First-principles data

r2SCAN gives CoFe2O4 (R3m) a unit-cell volume (hexagonal axes) of 436.0 Å³ and a number of atoms in the cell of 42.
PBE gives GdYSc2O6 (Pmc21) a unit cell volume of 276.4 Å³, a number of atoms in the cell of 20 and a volume per atom of 13.82 Å³.
PBE gives ErNi4Hg (F-43m) a unit cell volume (Z = 4) of 345.1 Å³ and a volume per atom of 14.38 Å³.
PBE predicts that Cd3STe2 (I-4m2) has a unit cell volume (12 atoms) of 391.1 Å³.